Computed values

FePtCoNi₅ [P4/mmm, No. 123] was studied in GGA-PBEsol, where its volume of the conventional unit cell equals 89.34 Å³ and its number of atoms in the cell equals 8. Within r²SCAN, LiSc2Au [F-43m] is found to have a volume of the conventional unit cell of 287.8 Å³ and a number of atoms in the cell of 16. wurtzite CuCl was studied in PET-OMAD-S (machine-learned potential), where its volume of the conventional unit cell (Z = 2) equals 73.87 Å³. Within PET-OMat-S (machine-learned potential), MnFeSb [P4/nmm, No. 129] is found to have a volume of the conventional unit cell (Z = 2) of 97.10 Å³. BaTiSi3O9 [P-6c2] was studied in r2SCAN+rVV10, where its volume of the conventional unit cell (Z = 2) equals 372.4 Å³. Within MACE-MPA-0 (machine-learned potential), TiTaSiGe [Pmmn] is found to have a volume of the conventional unit cell (8 atoms) of 127.1 Å³ and a volume per atom of 15.89 Å³. zinc-blende GaBi was studied in revPBE, where its volume of the conventional unit cell (8 atoms) equals 274.3 Å³ and its volume per atom equals 34.29 Å³. GaAlN2 [R-3m] was studied in PET-MAD-S 1.6+D3(BJ) (machine-learned potential), where its volume of the conventional unit cell (hexagonal axes) equals 104.2 Å³, its number of formula units Z equals 3 and its volume per atom equals 8.687 Å³.